P-type conduction in triclinic As3Ca5FO12 apatite was studied in HSE06 + spin-orbit coupling (remark: The holes are so heavy that they may hop rather than move in bands, which the calculation assumes), where its thermopower S with 1e+18 carriers/cm³ at 900 K equals 867 μV/K, its thermopower S with 1e+19 carriers/cm³ at 900 K equals 668 μV/K, its thermopower S with 1e+20 carriers/cm³ at 900 K equals 470 μV/K and its thermopower S with 1e+21 carriers/cm³ at 900 K equals 271 μV/K. Holes in SrYAuSe3 (P21/m) was studied in HSE06 + spin-orbit coupling, where its thermopower S with 1e+18 carriers/cm³ at 900 K equals 440 μV/K, its thermopower S with 1e+19 carriers/cm³ at 900 K equals 428 μV/K, its thermopower S with 1e+20 carriers/cm³ at 900 K equals 234 μV/K and its thermopower S with 1e+21 carriers/cm³ at 900 K equals 49 μV/K. Within r2SCAN + spin-orbit coupling, electron carriers in Bi2SSe2 (R3m) (remark: The undoped crystal's own electrons and holes change the coefficient by 10 μV/K or more up to 10¹⁹ per cm³ at 600 K and up to 10¹⁹ at 900 K, and the second set's often at heavier doping and lower temperature too. Those values hang on the gap, and on giving electrons and holes the same relaxation time. r2SCAN usually makes a gap too narrow. HSE06 gives these bands a gap of 0.38 eV) is found to have a thermopower S with 1e+18 carriers/cm³ at 900 K of -73 μV/K, a thermopower S with 1e+19 carriers/cm³ at 900 K of -129 μV/K and a thermopower S with 1e+20 carriers/cm³ at 900 K of -124 μV/K. Electron carriers in Cu2HgS3SeSi (Cm) was studied in r2SCAN + spin-orbit coupling (remark: The undoped crystal's own electrons and holes change the coefficient by 10 μV/K or more up to 10¹⁹ per cm³ at 900 K, and the second set's often at heavier doping and lower temperature too. Those values hang on the gap, and on giving electrons and holes the same relaxation time. r2SCAN usually makes a gap too narrow. HSE06 gives these bands a gap of 1.39 eV), where its thermopower S with 1e+18 carriers/cm³ at 900 K equals -259 μV/K, its thermopower S with 1e+19 carriers/cm³ at 900 K equals -260 μV/K and its thermopower S with 1e+20 carriers/cm³ at 900 K equals -152 μV/K. P-type conduction in β-BaF6Zr was studied in r2SCAN + spin-orbit coupling, where its thermopower S with 1e+18 carriers/cm³ at 900 K equals 864 μV/K, its thermopower S with 1e+19 carriers/cm³ at 900 K equals 665 μV/K, its thermopower S with 1e+20 carriers/cm³ at 900 K equals 467 μV/K and its thermopower S with 1e+21 carriers/cm³ at 900 K equals 271 μV/K. P-type conduction in In2S2Se (P-3m1) was studied in HSE06 + spin-orbit coupling, where its thermopower S with 1e+18 carriers/cm³ at 900 K equals 195 μV/K, its thermopower S with 1e+19 carriers/cm³ at 900 K equals 614 μV/K, its thermopower S with 1e+20 carriers/cm³ at 900 K equals 430 μV/K and its thermopower S with 1e+21 carriers/cm³ at 900 K equals 236 μV/K. Within r2SCAN + spin-orbit coupling, p-type conduction in O24P6SrZr4 (R-3) (remark: The holes are so heavy that they may hop rather than move in bands, which the calculation assumes) is found to have a thermopower S with 1e+18 carriers/cm³ at 900 K of 855 μV/K, a thermopower S with 1e+19 carriers/cm³ at 900 K of 657 μV/K, a thermopower S with 1e+20 carriers/cm³ at 900 K of 458 μV/K and a thermopower S with 1e+21 carriers/cm³ at 900 K of 260 μV/K. P-type conduction in Ag2O7P2Pd (C2/c) was studied in HSE06 + spin-orbit coupling, where its thermopower S with 1e+18 carriers/cm³ at 900 K equals 770 μV/K, its thermopower S with 1e+19 carriers/cm³ at 900 K equals 572 μV/K, its thermopower S with 1e+20 carriers/cm³ at 900 K equals 374 μV/K and its thermopower S with 1e+21 carriers/cm³ at 900 K equals 180 μV/K. Within HSE06, p-type conduction in ClErS (Pmmn) is found to have a thermopower S with 1e+18 carriers/cm³ at 900 K of 700 μV/K, a thermopower S with 1e+19 carriers/cm³ at 900 K of 502 μV/K, a thermopower S with 1e+20 carriers/cm³ at 900 K of 306 μV/K and a thermopower S with 1e+21 carriers/cm³ at 900 K of 124 μV/K. Holes in Mg5Si2O8F2 (P21/c) was studied in HSE06 + spin-orbit coupling, where its thermopower S with 1e+18 carriers/cm³ at 900 K equals 794 μV/K, its thermopower S with 1e+19 carriers/cm³ at 900 K equals 595 μV/K, its thermopower S with 1e+20 carriers/cm³ at 900 K equals 397 μV/K and its thermopower S with 1e+21 carriers/cm³ at 900 K equals 199 μV/K. Within r2SCAN + spin-orbit coupling, electron carriers in AsPdSm (P6_3mc) (remark: The undoped crystal's own electrons and holes change the coefficient by 10 μV/K or more up to 10²¹ per cm³ at 300 K, up to 10²¹ at 600 K and up to 10²¹ at 900 K, and the second set's often at heavier doping and lower temperature too. Those values hang on the overlap, and on giving electrons and holes the same relaxation time. r2SCAN can close a real gap. In the DFT code and without spin-orbit coupling, HSE06 gives these bands no gap) is found to have a thermopower S with 1e+18 carriers/cm³ at 900 K of -8 μV/K, a thermopower S with 1e+19 carriers/cm³ at 900 K of -8 μV/K, a thermopower S with 1e+20 carriers/cm³ at 900 K of -13 μV/K and a thermopower S with 1e+21 carriers/cm³ at 900 K of -50 μV/K. Electrons in Ag2HgSnS4 (Pmn21) was studied in r2SCAN + spin-orbit coupling (remark: The undoped crystal's own electrons and holes change the coefficient by 10 μV/K or more up to 10¹⁸ per cm³ at 600 K and up to 10¹⁹ at 900 K, and the second set's often at heavier doping and lower temperature too. Those values hang on the gap, and on giving electrons and holes the same relaxation time. r2SCAN usually makes a gap too narrow. HSE06 gives these bands a gap of 1.04 eV), where its thermopower S with 1e+18 carriers/cm³ at 900 K equals -194 μV/K, its thermopower S with 1e+19 carriers/cm³ at 900 K equals -173 μV/K and its thermopower S with 1e+20 carriers/cm³ at 900 K equals -72 μV/K.